Calculated properties

AMSET without the carriers' screening of phonons (r2SCAN's bands fitted to HSE06's, with spin-orbit coupling) gives Na2AuP (C2/c) an AMSET electron drift mobility at T = 600 K of 23 cm²/Vs, an AMSET-calculated power factor (PF) at 600 K, maximised over electron concentration of 4.8 μW/(cm K²), an AMSET thermopower at n = 10¹⁹ cm⁻³ and T = 600 K of -287 μV K⁻¹, a peak n-type ZT at 600 K with an assumed lattice thermal conductivity of 0.22, a second-best-axis μn at 600 K computed with AMSET of 29 cm²/Vs and an electron POP scattering rate at 600 K (undoped crystal) of 179.2 per ps.